DFT results

We ran r2SCAN on LaCu2Si (P63/mmc) and found that its bare Drude plasma energy is 4.15 eV, its smallest eigenvalue of the unscreened plasma frequency tensor is 3.30 eV, its lowest bulk plasmon energy is 13.13 eV, its negative of the ratio of the real to the imaginary part of the permittivity at 633 nm is 0.02, its solar-weighted absorptance of an optically thick sample is 45 % and its daylight transmission at 10 nm thickness is 29 %.